{"formula": "Cu2PuO2(PO4)2", "sg": "C2/m", "xc": "r²SCAN+U", "ΔE_hull [meV atom⁻¹]": 0.0, "theoretical density [g/cm3]": 5.03, "formation enthalpy with spin-orbit coupling [eV per atom]": -2.213}
{"formula": "TlBa2ReN4", "sg": "P21/m", "xc": "r²SCAN", "ΔE_hull [meV atom⁻¹]": 0.0, "cohesive energy [eV per atom]": 4.87, "theoretical density [g/cm3]": 7.45, "formation enthalpy with spin-orbit coupling [eV per atom]": -0.738}
{"formula": "KFe(SO5)(SO4)", "sg": "P2_1/m", "xc": "r²SCAN+U", "ΔE_hull [meV atom⁻¹]": 124, "theoretical density [g/cm3]": 2.74}
{"formula": "PuPoO4", "sg": "I41/amd", "xc": "r²SCAN", "ΔE_hull [meV atom⁻¹]": 44, "cohesive energy [eV per atom]": 5.09, "theoretical density [g/cm3]": 10.76, "formation enthalpy with spin-orbit coupling [eV per atom]": -2.185}
{"formula": "NaSrInAs2", "sg": "C2/m", "xc": "r²SCAN+rVV10", "ΔE_hull [meV atom⁻¹]": 65, "cohesive energy [eV per atom]": 3.18, "theoretical density [g/cm3]": 4.34}
{"formula": "Cu2CdSnTe3S", "sg": "Cm", "xc": "r²SCAN+rVV10", "ΔE_hull [meV atom⁻¹]": 32, "cohesive energy [eV per atom]": 3.25, "theoretical density [g/cm3]": 5.88, "formation enthalpy with spin-orbit coupling [eV per atom]": -0.289}
{"formula": "C15H15ClN2O3", "sg": "P-1", "xc": "r²SCAN+rVV10", "ΔE_hull [meV atom⁻¹]": 203, "cohesive energy [eV per atom]": 4.97, "theoretical density [g/cm3]": 1.48}
{"formula": "RbKIrF6", "sg": "P312", "xc": "r²SCAN", "ΔE_hull [meV atom⁻¹]": 57, "cohesive energy [eV per atom]": 3.93, "theoretical density [g/cm3]": 3.93, "formation enthalpy with spin-orbit coupling [eV per atom]": -2.401, "cohesive energy including spin-orbit coupling [eV per atom]": 3.87}